Simulation summary

ZrCuZnSn [Pmmm] was studied in r2SCAN meta-GGA, where its field gradient Vzz (Zr) equals -3.49 ×10²¹ V/m², its field gradient's asymmetry (Zr) equals 0.44, its quadrupole coupling size (Zr) equals 14.9 MHz, its highest NQR line (Zr) equals 4.31 MHz, its field gradient Vzz (Cu) equals 2.69 ×10²¹ V/m² and its field gradient's asymmetry (Cu) equals 0.32.
La2Y3Ge4 [P2_1/c, No. 14] was studied in r2SCAN meta-GGA, where its field gradient Vzz (La) equals 4.83 ×10²¹ V/m², its field gradient's asymmetry (La) equals 0.81, its quadrupole coupling size (La) equals 24.1 MHz and its highest NQR line (La) equals 4.79 MHz.
Within r2SCAN meta-GGA, Cu2HgMnS4 [I-42m, No. 121] is found to have a field gradient Vzz (Cu) of -0.59 ×10²¹ V/m², a field gradient's asymmetry (Cu) of 0.00, a quadrupole coupling size (Cu) of 3.13 MHz, a highest NQR line (Cu) of 1.56 MHz, a field gradient Vzz (Mn) of -2.09 ×10²¹ V/m² and a field gradient's asymmetry (Mn) of 0.00.
Ti4CSb2P [P-3m1, No. 164] was studied in r2SCAN meta-GGA, where its field gradient Vzz (C) equals 0.16 ×10²¹ V/m², its field gradient's asymmetry (C) equals 0.00, its field gradient Vzz (Sb) equals -19.3 ×10²¹ V/m², its field gradient's asymmetry (Sb) equals 0.00, its quadrupole coupling size (Sb) equals 253 MHz and its highest NQR line (Sb) equals 75.9 MHz.
C12H10CdN2O4 [I4_122, No. 98] was studied in r2SCAN+rVV10, where its field gradient Vzz (N) equals -7.23 ×10²¹ V/m², its field gradient's asymmetry (N) equals 0.21, its quadrupole coupling size (N) equals 3.57 MHz, its highest NQR line (N) equals 2.86 MHz, its field gradient Vzz (Cd) equals -5.10 ×10²¹ V/m² and its field gradient's asymmetry (Cd) equals 0.95.
Ta2PdPt6 [C2/m, No. 12] was studied in r2SCAN meta-GGA, where its field gradient Vzz (Ta) equals -5.62 ×10²¹ V/m², its quadrupole coupling size (Ta) equals 431 MHz, its highest NQR line (Ta) equals 89.9 MHz, its field gradient Vzz (Pd) equals -7.65 ×10²¹ V/m² and its field gradient's asymmetry (Pd) equals 0.38.
Hf3Ti4TaN8 [R-3m, No. 166] was studied in r2SCAN meta-GGA, where its field gradient Vzz (Hf) equals -1.38 ×10²¹ V/m², its field gradient's asymmetry (Hf) equals 0.83, its quadrupole coupling size (Hf) equals 113 MHz, its highest NQR line (Hf) equals 22.3 MHz, its field gradient Vzz (Ta) equals 0.68 ×10²¹ V/m² and its field gradient's asymmetry (Ta) equals 0.00.
Within r2SCAN meta-GGA, Nb8Fe2PdSb4 [I-42m, No. 121] is found to have a field gradient Vzz (Nb) of 6.29 ×10²¹ V/m², a field gradient's asymmetry (Nb) of 0.67, a quadrupole coupling size (Nb) of 48.6 MHz, a highest NQR line (Nb) of 7.81 MHz, a field gradient Vzz (Fe) of -0.94 ×10²¹ V/m² and a field gradient's asymmetry (Fe) of 0.26.
LaMgAg4Zn2 [R-3m, No. 166] was studied in r2SCAN meta-GGA, where its field gradient Vzz (La) equals -3.83 ×10²¹ V/m², its field gradient's asymmetry (La) equals 0.00, its quadrupole coupling size (La) equals 19.1 MHz, its highest NQR line (La) equals 4.09 MHz, its field gradient Vzz (Mg) equals 0.21 ×10²¹ V/m² and its field gradient's asymmetry (Mg) equals 0.00.
AcNiPuS4 [P-1, No. 2] was studied in r2SCAN meta-GGA, where its field gradient Vzz (Ni) equals -4.17 ×10²¹ V/m², its field gradient's asymmetry (Ni) equals 0.83, its quadrupole coupling size (Ni) equals 16.3 MHz, its highest NQR line (Ni) equals 9.06 MHz, its field gradient Vzz (Ac) equals -20.3 ×10²¹ V/m² and its field gradient's asymmetry (Ac) equals 0.16.
Within r2SCAN meta-GGA, Y2AgAu2 [P4/mbm, No. 127] is found to have a field gradient Vzz (Y) of 4.94 ×10²¹ V/m², a field gradient's asymmetry (Y) of 0.74, a field gradient Vzz (Ag) of 12.0 ×10²¹ V/m² and a field gradient's asymmetry (Ag) of 0.00.
Within r2SCAN+rVV10, Sc3Te3Se [I4_132, No. 214] is found to have a field gradient Vzz (Se) of -1.10 ×10²¹ V/m² and a field gradient's asymmetry (Se) of 0.00.